Simulation summary

Formula & Symmetry & Functional & Remark & Result \\
\hline
tetragonal Na₂TlGaSe₄ & I4̄, No. 82 & r2SCAN+rVV10 & - & unit cell volume (Z = 2) 452.8 Å³ \\
BaPdAl9 & P63/mmc & r²SCAN & - & unit cell volume 421.5 Å³; number of formula units Z 2 \\
hexagonal calcium diiodide & P6̄2m, No. 189 & MACE-MPA-0 (machine-learned potential) & - & unit cell volume (9 atoms) 325.9 Å³ \\
tetragonal Sr₂FeVO₆ & P4/mmm, No. 123 & SevenNet-0 (machine-learned potential) & - & unit cell volume 120.9 Å³; number of atoms in the cell 10; volume per atom 12.09 Å³ \\
monoclinic KMnNpTe₃ & P2₁/m, No. 11 & r2SCAN+rVV10 & - & unit cell volume 423.7 Å³; number of atoms in the cell 12; volume per atom 35.31 Å³ \\
cubic Nb₆AlAs & Pm3̄, No. 200 & r²SCAN & - & unit cell volume 136.9 Å³; number of formula units Z 1; volume per atom 17.11 Å³ \\
Sr2SnHfO6 & P4/mmm & PW91 & - & unit cell volume 141.6 Å³; number of formula units Z 1 \\
tetragonal Pb₄SnS₃Se₂ & I4/mmm, No. 139 & LDA & - & unit cell volume (20 atoms) 505.3 Å³; volume per atom 25.26 Å³ \\
rhombohedral In₂NP & R3m, No. 160 & PBEsol & - & unit cell volume (hexagonal axes, Z = 3) 241.8 Å³ \\
CaRe2O8 & I-4 & r²SCAN & - & unit cell volume 326.5 Å³; number of atoms in the cell 22; volume per atom 14.84 Å³ \\
monoclinic W₂SiGe₃ & C2, No. 5 & PBEsol & - & unit cell volume 174.6 Å³; number of formula units Z 2 \\
tetragonal dihafnium nitride & P4₂/mnm, No. 136 & PET-MAD-S 1.6 (machine-learned potential) & - & unit cell volume (6 atoms) 91.62 Å³ \\
WO2Cl2 & Fmm2 & PBE & - & unit cell volume (20 atoms) 478.6 Å³; volume per atom 23.93 Å³ \\
trigonal silicon(IV) selenide & P3̄m1, No. 164 & LDA & - & unit cell volume 61.94 Å³; number of atoms in the cell 3; volume per atom 20.65 Å³ \\
orthorhombic potassium tetrafluoroindate & Pnma, No. 62 & r²SCAN & - & unit cell volume (Z = 8) 808.8 Å³ \\
orthorhombic Mo₂W₂PdPt₇ & Pmm2, No. 25 & PET-OMat-S (machine-learned potential) & - & unit cell volume 184.5 Å³; number of formula units Z 1; volume per atom 15.38 Å³ \\
L12 Fe₃Pt & Pm3̄m, No. 221 & PBEsol & - & unit cell volume (Z = 1) 49.31 Å³ \\
AlIn5Sb6 & P31m & PBEsol & - & unit cell volume 404.4 Å³; number of atoms in the cell 12 \\
tetragonal CoGa₄Al & I4/mcm, No. 140 & r²SCAN & - & unit cell volume 368.2 Å³; number of atoms in the cell 24 \\
C14 ErMg₂ & - & PET-OMat-S (machine-learned potential) & - & unit cell volume 304.3 Å³; number of formula units Z 4 \\
BaHfSe2 & P63/mmc & r2SCAN+rVV10 & - & unit cell volume (8 atoms) 201.4 Å³ \\
orthorhombic Sr₂CaMgCl₈ & Cmmm, No. 65 & PET-OMat-S (machine-learned potential) & - & unit cell volume (24 atoms) 716.0 Å³; volume per atom 29.83 Å³ \\
FeNiBeSi & F-43m & r²SCAN & - & unit cell volume (Z = 4) 155.7 Å³ \\
tetragonal Mg₂SnSiP₄ & I4̄, No. 82 & MACE-MPA-0 (machine-learned potential) & - & unit cell volume 370.7 Å³; number of atoms in the cell 16; volume per atom 23.17 Å³ \\
Y2ScNi2Bi5 & P-4m2 & r2SCAN+rVV10 & - & unit cell volume 1966 Å³; number of atoms in the cell 80 \\
orthorhombic Sm₃Co₂Ge₃ & Cmcm, No. 63 & r²SCAN & - & unit cell volume 643.8 Å³; number of formula units Z 4 \\
orthorhombic SnSiO₄ & C222₁, No. 20 & PBE & - & unit cell volume 418.8 Å³; number of formula units Z 4 \\
orthorhombic MgAu₁₁ & Cmmm, No. 65 & r²SCAN & - & unit cell volume (Z = 2) 418.8 Å³ \\
trigonal Ti₃TaAl₂C₂ & P3m1, No. 156 & PBEsol & - & unit cell volume (8 atoms) 109.7 Å³ \\
rhombohedral Mn₅CuSe₆ & R3̄, No. 148 & PBE & not the ground state & unit cell volume (hexagonal axes, 36 atoms) 672.7 Å³ \\
bulk Janus 3R-MoSSe & - & PET-OMat-S+D3(BJ) (machine-learned potential) & - & unit cell volume (hexagonal axes, Z = 3) 166.4 Å³ \\
cubic perovskite rubidium calcium trifluoride & - & r²SCAN & - & unit cell volume (5 atoms) 88.10 Å³ \\